First-principles data

Interstitial oxygen complexed with interstitial oxygen in beta-silicon nitride (P63/m) was studied in DFT-HSE06 (remark: O_i–O_i can rearrange into a lower defect), where its trap level Et − Ev (−1/0) equals 1.97 eV, its trap depth Ec − Et (−1/0) equals 3.81 eV, its trap level Et − Ev (−2/−1) equals 2.50 eV and its trap depth Ec − Et (−2/−1) equals 3.28 eV.
67.5ZnO-14.5Ga2O3-6In2O3-12SnO2 glass (mol%) was studied in r²SCAN with HSE06's shift (remark: a learned potential made the glass), where its n at 633 nm equals 2.039.
Within DFT-r2SCAN, TbN (Fm-3m) is found to have a maximum polar-mode LO frequency ωLO of 505 cm⁻¹.
Within DFT-r2SCAN, AlMoIr2 (P4/mmm) is found to have a calculated bandgap energy of 0.00 eV.
Within r²SCAN+rVV10, C10H18Cu2N4O10 (P-1) is found to have an E_VBM − E_VBM(opposite spin) of 0.45 eV and a spin splitting between the conduction band edges of 0.80 eV.
Within DFT-r2SCAN, Al2Mg (I41/amd) is found to have an electron occupation of the 3p subshell per aluminum atom of 2.5 and a centre of gravity of the occupied Al 3p states with respect to the Fermi energy of -3.66 eV.
Within r²SCAN+U, MoAlZnO4 (Cmcm) is found to have a formation energy of -2.34 eV/atom.
Within r²SCAN+rVV10, HfGeS3 (Pnma) is found to have a one-dimensional rms displacement of Hf atoms at 0 K of 0.035 Å, a one-dimensional rms displacement of Ge atoms at 0 K of 0.054 Å and a one-dimensional rms displacement of S atoms at 0 K of 0.052 Å.
AlIn2PAs2 (Pm) was studied in DFT-r2SCAN, where its formation energy equals -0.45 eV/atom.
Within r²SCAN+rVV10, WScAs3 (P1) is found to have a mass per unit volume of 8.08 g/cm3, an energy above the convex hull of competing phases of 126 meV atom⁻¹, an energy of cohesion of 4.93 eV/atom and a density of states at the Fermi level of 0.32 per eV per atom.
Within DFT-HSE06, La2SbP (R-3m) is found to have a calculated band gap including spin-orbit coupling of 0.00 eV.
Within DFT-r2SCAN, Hf4NbZn5 (P4/mmm) is found to have an average Hf Bader charge of 1.10 e, an average Nb Bader charge of 0.51 e and an average Zn Bader charge of -0.98 e.
Within DFT-r2SCAN, GeSi3C3Sn (Cm) (remark: doubtful: the gap is so narrow that the bands may be inverted) is found to have a hole effective mass mh* harmonically averaged over directions of 0.309 m_e.
SrPdS2O8 (R-3) was studied in DFT-r2SCAN, where its θCW equals -6.0 K.
A nitrogen atom occupying a tellurium lattice site in scandium(III) telluride (Fddd) (Wyck. 16e, frac. coords 0.38 0.12 0.12, defect's lowest-energy growth limit) was studied in r²SCAN+rVV10 with HSE06 band edges, where its formation energy at the VBM for charge state 0 equals 1.77 eV and its formation energy at the VBM for charge state -1 equals 1.78 eV.
Co5Sc6 (Immm) was studied in DFT-r2SCAN (remark: metallic, and in good metals electrons carry most of the heat), where its K/G equals 1.76, its longitudinal wave speed cL equals 5.48 km/s, its transverse speed of sound equals 3.12 km/s, its average sound velocity equals 3.46 km/s, its TD equals 404 K and its κ_min equals 1.0 W/(m K).
Within HSE06+SOC, holes in C2H6BiN9OS (P-1) is found to have a Seebeck coefficient at 900 K and a carrier concentration of 1e+18 cm⁻³ of 737 uV/K, a Seebeck coefficient at 900 K and a carrier concentration of 1e+19 cm⁻³ of 539 uV/K, a Seebeck coefficient at 900 K and a carrier concentration of 1e+20 cm⁻³ of 340 uV/K and a Seebeck coefficient at 900 K and a carrier concentration of 1e+21 cm⁻³ of 139 uV/K.
Within DFT-r2SCAN, Rh6WV (P-6m2) is found to have a Drude plasma energy ħΩ_p of 4.74 eV, a root-mean-square Fermi velocity of 4.38 ×10⁵ m/s, a resistivity–mean free path product (ρλ) of 10.5 ×10⁻¹⁶ Ω m², a lowest plasma frequency ωp of 4.63 eV, a largest principal plasma frequency of 4.96 eV and a ρλ product along the best axis of 9.07 ×10⁻¹⁶ Ω m².
ThN (100)/AlP (100) was studied in r²SCAN+rVV10, where its d_min (film–substrate) equals 1.95 Å and its dipole potential step across the interface equals -1.93 eV.
Within DFT-r2SCAN, Mg4Pt2AgAu (R-3m) is found to have a principal EFG component Vzz at the Ag site of 0.23 ×10²¹ V/m² and a (Vxx − Vyy)/Vzz at the Ag site of 0.00.
Mo2SiP (Imm2) was studied in DFT-r2SCAN, where its imaginary part of the interband dielectric function at 3 eV equals 16 and its imaginary part of the interband dielectric function at 5 eV equals 13.
Pb4GaZn3Mn4 (Amm2) was studied in PET-OMat-S (machine-learned potential) (remark: not the ground state), where its lowest Γ-point phonon frequency excluding acoustic modes (imaginary reported as negative) equals 32.53 cm⁻¹.
InNiPr (P-62m) was studied in DFT-r2SCAN, where its electron occupation of the 5d subshell per praseodymium atom equals 2.3, its centre of gravity of the occupied Pr 5d states with respect to the Fermi energy equals -2.01 eV, its electron occupation of the 3d subshell per nickel atom equals 8.9, its centre of gravity of the occupied Ni 3d states with respect to the Fermi energy equals -1.57 eV, its electron occupation of the 5s subshell per indium atom equals 1.2 and its centre of gravity of the occupied In 5s states with respect to the Fermi energy equals -5.71 eV.
The (010) surface plane of BiTe2 (C2/m) (terminated by BiTe2 over BiTe2) was studied in r²SCAN+rVV10, where its E_surf equals 0.43 J/m2.